* Fm-3m KBr(100) on P42/mnm SnO2(100), fit 2: r2SCAN+rVV10 with HSE06 band edges valence-band edge of KBr above that of SnO$_2$ 0.379 eV, conduction-band edge of KBr above that of SnO$_2$ 3.04 eV
* cubic SrSe(100)/X$_1$-La$_2$SiO$_5$(010) interface: r2SCAN+rVV10 with HSE06 band edges valence-band edge of SrSe above that of La$_2$SiO$_5$ 2.68 eV, conduction-band edge of SrSe above that of La$_2$SiO$_5$ -0.63 eV
* cubic Dy$_2$O$_3$(110)/monoclinic Lu$_2$WO$_6$(001) interface: r2SCAN+rVV10 with HSE06 band edges (remark: 4f levels left out) valence-band edge of Dy$_2$O$_3$ above that of Lu$_2$WO$_6$ 0.16 eV, conduction-band edge of Dy$_2$O$_3$ above that of Lu$_2$WO$_6$ 0.91 eV
* cubic CdTe(111)B/orthorhombic BaSiO$_3$(001) interface: r2SCAN+rVV10 with HSE06 band edges valence-band edge of CdTe above that of BaSiO$_3$ 2.26 eV, conduction-band edge of CdTe above that of BaSiO$_3$ -2.91 eV
* orthorhombic Y$_3$GaO$_6$(110)/orthorhombic InGaN$_2$(110) [wurtzite (10-10)] interface: r2SCAN+rVV10 with HSE06 band edges valence-band edge of Y$_3$GaO$_6$ above that of InGaN$_2$ -1.55 eV, conduction-band edge of Y$_3$GaO$_6$ above that of InGaN$_2$ 2.29 eV
* P63/mmc YCuO2(10-10) on P63mc InN(10-10): r2SCAN+rVV10 with HSE06 band edges valence-band edge of YCuO$_2$ above that of InN 0.348 eV, conduction-band edge of YCuO$_2$ above that of InN 3.59 eV
* tetragonal AgYTe$_2$(100)/rhombohedral Ga$_2$O$_3$(10$\bar{1}$1) interface: r2SCAN+rVV10 with HSE06 band edges valence-band edge of AgYTe$_2$ above that of Ga$_2$O$_3$ 3.93 eV, conduction-band edge of AgYTe$_2$ above that of Ga$_2$O$_3$ 0.73 eV
* HfO$_2$(010) (Pbca)/triclinic HfZrO$_4$(001) [baddeleyite (001)] interface: r2SCAN+rVV10 with HSE06 band edges valence-band edge of HfO$_2$ above that of HfZrO$_4$ -0.50 eV, conduction-band edge of HfO$_2$ above that of HfZrO$_4$ 0.14 eV
* hexagonal AlN(10$\bar{1}$0)/monoclinic ZnWO$_4$(010) interface: r2SCAN+rVV10 with HSE06 band edges valence-band edge of AlN above that of ZnWO$_4$ 1.83 eV, conduction-band edge of AlN above that of ZnWO$_4$ 3.12 eV
* Pnma LaLuO3(100) on I4/mmm Sr2TiO4(001): r2SCAN+rVV10 with HSE06 band edges valence-band edge of LaLuO$_3$ above that of Sr$_2$TiO$_4$ -0.305 eV, conduction-band edge of LaLuO$_3$ above that of Sr$_2$TiO$_4$ 2.72 eV
* F-43m CuBr(110) on Fd-3m Si(110), fit 3: r2SCAN+rVV10 with dielectric-dependent hybrid r2SCAN band edges (remark: this method missed its lab check) valence-band edge of CuBr above that of Si -0.99 eV, conduction-band edge of CuBr above that of Si 0.57 eV
* SiO$_2$(101) (P4$_1$2$_1$2)/hexagonal MoSe$_2$(0001) interface: r2SCAN+rVV10 with HSE06 band edges valence-band edge of SiO$_2$ above that of MoSe$_2$ -4.24 eV, conduction-band edge of SiO$_2$ above that of MoSe$_2$ 1.91 eV
* fluorite-type HgF$_2$(110)/orthorhombic BaZnF$_4$(110) interface: r2SCAN+rVV10 with HSE06 band edges valence-band edge of HgF$_2$ above that of BaZnF$_4$ -0.484 eV, conduction-band edge of HgF$_2$ above that of BaZnF$_4$ -5.17 eV
* tetragonal WO$_3$(001)/cubic Si(100) interface: r2SCAN+rVV10 with HSE06 band edges valence-band edge of WO$_3$ above that of Si -1.74 eV, conduction-band edge of WO$_3$ above that of Si -1.19 eV
* trigonal GaAsO$_4$(0001)/trigonal Pr$_2$O$_3$(0001) interface: r2SCAN+rVV10 with HSE06 band edges (remark: 4f levels left out) valence-band edge of GaAsO$_4$ above that of Pr$_2$O$_3$ -1.91 eV, conduction-band edge of GaAsO$_4$ above that of Pr$_2$O$_3$ -1.80 eV
* tetragonal CdZnTe$_2$(100) [zincblende (110)]/tetragonal Zr$_3$GeO$_8$(101) interface: r2SCAN+rVV10 with HSE06 band edges valence-band edge of CdZnTe$_2$ above that of Zr$_3$GeO$_8$ 3.13 eV, conduction-band edge of CdZnTe$_2$ above that of Zr$_3$GeO$_8$ -1.05 eV
* cubic GaP(110)/cubic SrZrO$_3$(100) interface: r2SCAN+rVV10 with HSE06 band edges valence-band edge of GaP above that of SrZrO$_3$ 1.76 eV, conduction-band edge of GaP above that of SrZrO$_3$ -0.88 eV
* trigonal SrMg$_2$Bi$_2$(0001)/cubic CaS(100) interface: r2SCAN+rVV10 with HSE06 band edges valence-band edge of SrMg$_2$Bi$_2$ above that of CaS 2.92 eV, conduction-band edge of SrMg$_2$Bi$_2$ above that of CaS 0.0920 eV
* cubic AlAs(100)/cubic BaO(100) interface, lattice match 2: r2SCAN+rVV10 with HSE06 band edges valence-band edge of AlAs above that of BaO 2.19 eV, conduction-band edge of AlAs above that of BaO 0.942 eV
* Fm-3m NaF(100) on P-4m2 AlGaAs2(112) [zincblende (110)]: r2SCAN+rVV10 with HSE06 band edges valence-band edge of NaF above that of AlGaAs$_2$ -5.05 eV, conduction-band edge of NaF above that of AlGaAs$_2$ 2.03 eV
* F-43m CuI(100) on I-42d CuAlTe2(001), fit 3: HSE (remark: not checked against measurements) valence-band edge of CuI above that of CuAlTe$_2$ 0.04 eV, conduction-band edge of CuI above that of CuAlTe$_2$ 0.48 eV
* cubic NaCl(110)/tetragonal CdZnTe$_2$(100) [zincblende (110)] interface, lattice match 2: r2SCAN+rVV10 with HSE06 band edges valence-band edge of NaCl above that of CdZnTe$_2$ -2.88 eV, conduction-band edge of NaCl above that of CdZnTe$_2$ 2.27 eV
* fluorite-type HgF$_2$(110)/cubic ZnS(110) interface: r2SCAN+rVV10 with HSE06 band edges valence-band edge of HgF$_2$ above that of ZnS -2.21 eV, conduction-band edge of HgF$_2$ above that of ZnS -3.13 eV
* cubic AlP(110)/tetragonal CuInS$_2$(110) interface: r2SCAN+rVV10 with HSE06 band edges valence-band edge of AlP above that of CuInS$_2$ -0.42 eV
* cubic Cu$_3$TaS$_4$(100)/antiperovskite K$_3$OI(100) interface: r2SCAN+rVV10 with HSE06 band edges valence-band edge of Cu$_3$TaS$_4$ above that of K$_3$OI -1.34 eV, conduction-band edge of Cu$_3$TaS$_4$ above that of K$_3$OI -0.849 eV
* rock-salt MgO(100)/cubic ScF$_3$(100) interface: r2SCAN+rVV10 with HSE06 band edges valence-band edge of MgO above that of ScF$_3$ 6.29 eV, conduction-band edge of MgO above that of ScF$_3$ 4.19 eV
* rhombohedral ZnSnF$_6$(01$\bar{1}$2)/rhombohedral Al$_2$O$_3$(11$\bar{2}$3) interface: r2SCAN+rVV10 with HSE06 band edges valence-band edge of ZnSnF$_6$ above that of Al$_2$O$_3$ -4.17 eV, conduction-band edge of ZnSnF$_6$ above that of Al$_2$O$_3$ -6.04 eV
* Cmcm KCuO2(010) on C2/c SrAl4O7(100): r2SCAN+rVV10 with HSE06 band edges valence-band edge of KCuO$_2$ above that of SrAl$_4$O$_7$ 0.39 eV, conduction-band edge of KCuO$_2$ above that of SrAl$_4$O$_7$ -2.26 eV
* cubic GaP(100)/defect chalcopyrite ZnAl$_2$Se$_4$(100) interface: r2SCAN+rVV10 with HSE06 band edges valence-band edge of GaP above that of ZnAl$_2$Se$_4$ 0.600 eV, conduction-band edge of GaP above that of ZnAl$_2$Se$_4$ -0.416 eV
* orthorhombic MgSiN$_2$(010)/triclinic CaGe$_2$O$_5$(10$\bar{1}$) interface: r2SCAN+rVV10 with HSE06 band edges valence-band edge of MgSiN$_2$ above that of CaGe$_2$O$_5$ 1.36 eV, conduction-band edge of MgSiN$_2$ above that of CaGe$_2$O$_5$ 2.28 eV
* tetragonal Ga$_2$AsP(112) [zincblende (110)]/rhombohedral TlSbTe$_2$(10$\bar{1}$4) interface: r2SCAN+rVV10 with HSE06 band edges valence-band edge of Ga$_2$AsP above that of TlSbTe$_2$ -0.32 eV
* cubic GaAs(111)B/cubic InP(111)A interface, lattice match 3: HSE (remark: not checked against measurements) valence-band edge of GaAs above that of InP 0.37 eV, conduction-band edge of GaAs above that of InP 0.32 eV; vs experiment: the interface of InP with GaAs: conduction band offset = 0.43 eV (in size)